{"formula": "NbCrGe", "sg": "P-62m", "xc": "r²SCAN", "principal component of the electric field gradient at the niobium site [×10²¹ V/m²]": -3.54, "(V_xx − V_yy)/V_zz at the Nb site": 0.14, "Nb quadrupolar coupling magnitude [MHz]": 27.4, "highest NQR transition frequency for Nb [MHz]": 4.56, "principal component of the electric field gradient at the chromium site [×10²¹ V/m²]": -0.72, "(V_xx − V_yy)/V_zz at the Cr site": 0.42}
{"formula": "CaPt2Al5", "sg": "Immm", "xc": "r²SCAN", "principal component of the electric field gradient at the calcium site [×10²¹ V/m²]": 3.84, "(V_xx − V_yy)/V_zz at the Ca site": 0.31, "Ca quadrupolar coupling magnitude [MHz]": 3.79, "highest NQR transition frequency for Ca [MHz]": 0.805}